Simulation summary

Sc₃Sn [#194] / r2SCAN / unit cell volume: 182.3 Å³ / number of atoms in the cell: 8 / volume per atom: 22.79 Å³
LaLuAl₄ [#166] / r2SCAN+rVV10 / unit cell volume (hexagonal axes, 36 atoms): 738.0 Å³
LaNi₇O₁₂ [#204] / r2SCAN / unit cell volume (Z = 2): 374.7 Å³ / volume per atom: 9.368 Å³
Ba2SnGe [Amm2] / PBEsol+D3(BJ) / unit cell volume: 267.5 Å³ / number of formula units Z: 2
AuCuF₆ [#148] / r2SCAN+SOC / unit cell volume (hexagonal axes): 337.2 Å³ / number of atoms in the cell: 24
Ba₂ZnSi₃ [#44] / r2SCAN+rVV10 / unit cell volume: 306.8 Å³ / number of formula units Z: 2 / volume per atom: 25.57 Å³
HgBe₃S₃Se [#160] / PET-OMAD-S (machine-learned potential) / unit cell volume (hexagonal axes): 413.6 Å³ / number of atoms in the cell: 24
PtNi₃ [#166] / PBEsol / unit cell volume (hexagonal axes): 142.7 Å³ / number of atoms in the cell: 12 / volume per atom: 11.89 Å³
Sr₂Pb₄TeSe₅ [#5] / r2SCAN / unit cell volume: 744.6 Å³ / number of formula units Z: 2
TlBiSe₂ [#194] / r2SCAN+rVV10 / unit cell volume: 235.8 Å³ / number of formula units Z: 2
cubic BaZrO3 [Pm-3m] / PW91 / unit cell volume (Z = 1): 75.53 Å³ / volume per atom: 15.11 Å³
ordered Hf₀.₆Zr₀.₄S₁.₂Se₀.₈ [#156] / HSE06+D3(BJ) / unit cell volume: 333.9 Å³ / number of atoms in the cell: 15
Si₆H₁₆O₄P₂ [#2] / rVV10 / unit cell volume (28 atoms): 364.7 Å³
Zn₃InAlS₆ [#160] / LDA / unit cell volume (hexagonal axes, 33 atoms): 641.3 Å³
YPdSn₂ [#129] / r2SCAN / unit cell volume (Z = 2): 185.0 Å³
KGdAuSe₃ [#63] / r2SCAN+rVV10 / unit cell volume: 645.4 Å³ / number of formula units Z: 4
Hf₂MoCu [#123] / HSE06 / unit cell volume: 71.45 Å³ / number of formula units Z: 1 / volume per atom: 17.86 Å³
CaMg₂As₂O₈ [#147] / r2SCAN / unit cell volume: 189.8 Å³ / number of atoms in the cell: 13 / volume per atom: 14.60 Å³
L11-ordered AuCu / EAM (force field) (remark: doubtful: it relaxed to a cell whose proportions differ from the given one's by over 8%) / unit cell volume (hexagonal axes): 83.45 Å³ / number of formula units Z: 3
Hf₇Ti₁₆IrO₄₈ [#1] / r2SCAN / unit cell volume: 821.5 Å³ / number of formula units Z: 1 / volume per atom: 11.41 Å³
ordered Cs₁.₅Li₀.₅PdH₂ [#38] / PBEsol / unit cell volume (20 atoms): 461.5 Å³
SrPt₅Al₂ [#71] / r2SCAN / unit cell volume (Z = 2): 282.2 Å³
RuAgO₄ [#88] / r2SCAN / unit cell volume (24 atoms): 306.9 Å³
MgYAlGe₂ [#156] / PET-OMat-S (machine-learned potential) / unit cell volume (Z = 1): 110.4 Å³
TlBiSiS₄ [#14] / r2SCAN+rVV10 / unit cell volume: 703.9 Å³ / number of formula units Z: 4
TiCu5 [F-43m] / r2SCAN / unit cell volume (24 atoms): 299.8 Å³ / volume per atom: 12.49 Å³
Zr₄CuAl [#187] / r2SCAN / unit cell volume (Z = 1): 119.6 Å³ / volume per atom: 19.93 Å³
ordered Ta₀.₅Nb₀.₅Te₄ [#89] / PBEsol / unit cell volume (10 atoms): 286.9 Å³
TiMo₂Al [#216] / r2SCAN / unit cell volume: 248.1 Å³ / number of atoms in the cell: 16
Li3MnRuO6 [C2] / r2SCAN+U / unit cell volume (22 atoms): 209.4 Å³
MnZnGe [#139] / HSE06 (remark: doubtful) / unit cell volume: 204.2 Å³ / number of formula units Z: 4
Pb₃HgS₄ [#1] / PBEsol / unit cell volume: 403.4 Å³ / number of formula units Z: 2